First-principles data

At the r²SCAN level, Zr62N38 glass (remark: a learned potential made the glass; some cells are partly ordered) shows a Kubo-Greenwood resistivity at 300 K of 275 uOhm cm.
At the r²SCAN level, glassy Cu74Ti26 (remark: a learned potential made the glass; some cells are partly ordered) shows a Kubo-Greenwood resistivity at 300 K of 166 uOhm cm.